First-principles data

Calculations on Ga2Ge3Bi5 (Pm) with r2SCAN+rVV10 yield a conventional cell volume (Z = 8) of 2306 Å³. Calculations on PtCo5Pd2 (P3m1) with EAM (force field) yield a unit cell volume of 101.4 Å³ and a number of formula units Z of 1. With r2SCAN+SOC, we obtain for B2Al4AsSb5 (P3m1) a cell volume (12 atoms) of 295.2 Å³. Calculations on PdF4 (P212121) with r²SCAN yield a cell volume (20 atoms) of 244.4 Å³ and a volume per atom of 12.22 Å³.